Computed values

At the r²SCAN+rVV10 level, C$_{5}$H$_{4}$O$_{4}$ [No. 63] shows a principal EFG component V$_{zz}$ at the H site of 2.78 ×10²¹ V/m², an asymmetry parameter of the electric field gradient at H of 0.06, a magnitude of the H quadrupole coupling constant of 0.192 MHz and a highest H NQR frequency of 0.147 MHz.

According to r²SCAN+U+rVV10, Co$_{9}$FeO$_{20}$ [No. 2] has a principal EFG component V$_{zz}$ at the Fe site of 4.86 ×10²¹ V/m² and an asymmetry parameter of the electric field gradient at Fe of 0.38.